Ba-Au-Zn compound BaAu9Zn3 (C2/m) by r2SCAN => mean Bader charge (Ba) 1.36 e, mean Bader charge (Au) -0.34 e, mean Bader charge (Zn) 0.57 e